PtZnIn2 (P63/mmc, hexagonal) was studied in r2SCAN+SOC, where its mean atomic volume equals 19.3 Å³/atom.
Within HSE, Li2GaAlS4 (I-4, tetragonal) is found to have a calculated lowest direct bandgap of 4.57 eV and a calculated SOC-corrected band gap of 4.57 eV.
Within r²SCAN, LaAu2Sn (P63/mmc, hexagonal) is found to have an elastic stiffness C11 of 124 GPa, an elastic stiffness C12 of 84.5 GPa, an elastic stiffness C13 of 66.1 GPa, an elastic stiffness C33 of 97.3 GPa and an elastic stiffness C44 of 33.1 GPa.
Zn3CdHg2S6 (P1, triclinic) was studied in HSE, where its average distance d_avg from Zn to the 4 nearest atoms equals 2.360 Å.
Within r2SCAN+rVV10, BaPdBr5 (C2/c, monoclinic) is found to have a L* of 62, an a* of -10, a CIE 1976 b* coordinate of 29 and a C*ab of 31.
Ba2LuBiO6(11-20) (R-3, rhombohedral) was studied in r²SCAN, where its specific surface energy equals 1.22 J/m2.
Within r²SCAN, SrAg2V4O12 (P4/nbm, tetragonal) (T = 300 K) is found to have a frequency at which the normalised accumulated lattice thermal conductivity for 100 nm crystallites reaches 50% of 52 cm^-1 and a frequency at which the normalised accumulated lattice thermal conductivity for 100 nm crystallites reaches 90% of 250 cm^-1.
A neutral oxygen vacancy (site 1 of 3) in CdSnGeO5 (C2/c, monoclinic) (periodic cell with 32 atoms) was studied in r2SCAN+rVV10, where its calculated largest spacing between adjacent energy levels near the Fermi level equals 1.973 eV and its calculated energy gap between occupied and unoccupied states equals 1.973 eV.